Computed values

Ca6ZrO8 in Fm-3m, temperature: 300 by DFT-PBEsol -> maximum directional κ<sub>lat</sub> at T = 300 K from the phonon BTE with PBEsol force constants 6.69 W m-1 K-1, average lattice thermal conductivity of the isotopically pure crystal at 300 K (BTE, PBEsol) 6.75 W m-1 K-1, PBEsol-BTE ratio of four-phonon to total scattering for heat-transporting modes at T = 300 K 5.4 %, PBEsol BTE phonon MFP at 50% thermal conductivity accumulation at 300 K 58.4 nm, lattice thermal conductivity along the a axis at 300 K from the Boltzmann transport equation with the PBEsol functional 6.69 W m-1 K-1, BTE-calculated LTC parallel to the b axis at 300 K using the PBEsol functional 6.69 W m-1 K-1